## Cu₃TaNbO₈ (P1, #1)
r2SCAN results
calculated least direct gap slope with log volume: 1.67 eV
log moment slope with log volume: 0.12
hydrostatic bulk modulus: 101 GPa

## CsCr5S8 (C2/m)
r2SCAN results
calculated least direct gap slope with log volume: 2.34 eV
log moment slope with log volume: 0.37
hydrostatic bulk modulus: 62.4 GPa

## Co₂(AsO₄)Cl (P2₁/m, #11)
r²SCAN+U results
calculated least direct gap slope with log volume: 1.87 eV
log moment slope with log volume: 0.05
hydrostatic bulk modulus: 82.4 GPa

## Ba₂PrNbO₆ (P2₁/c, #14)
r2SCAN results
remark: 4f levels left out
calculated least direct gap slope with log volume: -2.93 eV
hydrostatic bulk modulus: 133 GPa